First-principles data

HSE06 run on C4H6O3 in P2_1/c finished: calculated electronic band gap = 6.28 eV
r2SCAN run on LaIrSiP in P4/nmm, (001) surface, ending in P over La finished: surface energy = 0.37 J/m²
WC run on B3AlP3As in Amm2, at 4.5 GPa finished: DOS within ~0.2 eV of EF = 0.076 states/eV per atom
r2SCAN+rVV10 run on Fr2Zn2Se3 in C2/m finished: E above hull = 64 meV per atom, calculated density = 6.22 g/cm3, heat of formation with spin-orbit effects included = -1.059 eV per atom
r2SCAN run on NiCuGaAl in F-43m finished: unscreened intraband plasma energy = 7.48 eV, lowest plasmon frequency = 1.48 eV, width Δ(ħω) of the transparency band above the plasmon = 0.00 eV, absorptance averaged over the solar spectrum in the opaque limit = 35 %, luminous transmittance T_lum for a 10 nm thin film = 17 %, avg. Im ε_inter for λ from 800 to 2500 nm = 3.1
r2SCAN shifted to the HSE06 gap run on ThFeAsN in P4/nmm finished: calculated absorption onset relative to the band gap = 0.00 eV, photon energy hν at the 10 per micron onset of direct absorption = 1.78 eV, direct absorption coefficient at 589 nm = 29 per μm, maximum theoretical PV efficiency for a 0.5-micrometer-thick absorber (direct absorption only) = 31.5 %
r2SCAN run on CrAu14Zn in Amm2 finished: PDOS(EF) of chromium 3d orbitals per eV per atom of Cr = 0.37, PDOS(EF) of gold 5d orbitals per eV per atom of Au = 0.091, PDOS(EF) of zinc 3d orbitals per eV per atom of Zn = 0.005
HSE06 run on Y6Al2C in Fm-3m, in the Y6Al2O lattice finished: calculated electronic band gap = 0.00 eV
r2SCAN+rVV10 run on RbLi(NH2)2 in Pnma finished: first moment of the normalized rubidium partial phonon density of states = 79 cm⁻¹, first moment of the normalized lithium partial phonon density of states = 406 cm⁻¹, first moment of the normalized nitrogen partial phonon density of states = 400 cm⁻¹, first moment of the normalized hydrogen partial phonon density of states = 1567 cm⁻¹
r2SCAN run on ordered Mg0.25Cd0.5Zn0.25S0.25Se0.75 in Pm finished: lowest zone-center optical phonon frequency (negative if imaginary) = 33.63 cm⁻¹
r2SCAN+D3(BJ) run on CdHfO3 in Cmcm finished: volume per atom = 12.1 Å³/atom
r2SCAN run on CoSn2 in I4/mcm, (110) facet, outermost layer a half-occupied layer of Sn, subsurface Sn finished: direction-averaged surface stress (tensile positive) = 1.5 N/m
r2SCAN run on Zr2FeSi2 in Immm finished: plasma energy = 2.62 eV, Fermi velocity vF (rms) = 2.88 ×10⁵ m/s, resistivity–mean free path product (ρλ) = 21.6 ×10⁻¹⁶ Ω m², plasma frequency along the direction where it is lowest = 2.54 eV, maximum plasma frequency = 2.69 eV, ρλ along the most favorable axis = 20.7 ×10⁻¹⁶ Ω m²
RPA+ on HSE06's orbitals run on ZnO, B hopping between interstitial positions, 3+ charge state (remark: this method missed its lab check) finished: E_mig (within the (0 0 1) plane) = 1.22 eV
PBEsol run on NaSrAlH6 in F-43m, +1.5% shear, axes [001] and [110] finished: calculated smallest direct gap = 2.356 eV
r2SCAN run on YFe4Al in F-43m finished: r²SCAN fraction of the positive part of CTE(300 K) compensated by modes with γi < 0 = 0.00 %, αV/3 at room temperature (r2SCAN, full QHA) = 12.0 ppm/°C
r2SCAN+U+rVV10 run on Cu2FeBr4 in I-42m finished: calculated electronic band gap = 1.58 eV
r2SCAN run on CsGaTe2 in C2/c finished: calculated density = 4.518 g/cm3, average nearest-neighbor distance ⟨dNN⟩ = 2.982 Å, a-axis lattice constant = 8.278 Å, lattice constant b = 13.31 Å, c-axis length = 6.727 Å, conventional-cell β = 114.7 degrees
r2SCAN+U run on Ba2Mn2TiSi2O9(PO4) in P-1 finished: calculated volume deformation potential of the minimum direct band gap = 0.88 eV, logarithmic derivative of the magnetic moment with respect to volume = 0.05, K = 70.6 GPa
r2SCAN+rVV10 run on Rb2LaPaS4 in P2/m finished: calculated Eg (with SOC) = 0.00 eV
r2SCAN run on Na2PbNpS4 in P2/m, 237Np Mössbauer spectrum finished: Np isomer shift δ (vs. NpAl2) = -2 mm/s
r2SCAN+U run on ZnFeTi(PO4)3 in R3c, T = 300 K finished: median free path ℓ of the phonons that carry heat = 12 nm, median speed of heat-carrying phonons = 3.5 km/s, median lifetime of heat-carrying phonons = 3.3 ps
r2SCAN run on CaSi(PO4)2 in C2/m finished: electron Fröhlich coupling constant = 4.09, electron-polaron binding energy Eb = 216 meV, polaronic electron mass = 1.4 m_0, αh = 8.10, mean longitudinal optical phonon energy = 50 meV
r2SCAN run on ordered In0.25Ga0.75Te in P6_3mc finished: shear modulus = 12 GPa, modulus of elasticity in tension = 28 GPa